## NiAs-type MgSe [P6$_3$/mmc, #194]
LAK results
cell volume: 83.15 Å³
number of atoms in the cell: 4

## monoclinic Mg$_3$Al$_2$N$_4$ [C2/c, #15]
DFT (r2SCAN) results
volume of the unit cell: 386.5 Å³
number of formula units Z: 4
volume per atom: 10.74 Å³

## monoclinic Nb$_3$O$_5$F$_4$ [C2/m, #12]
r²SCAN+rVV10 results
volume of the unit cell (24 atoms): 367.0 Å³
volume per atom: 15.29 Å³

## BaTeF6 [C2/m]
rev-vdW-DF2 results
unit-cell volume (Z = 2): 426.2 Å³
volume per atom: 26.64 Å³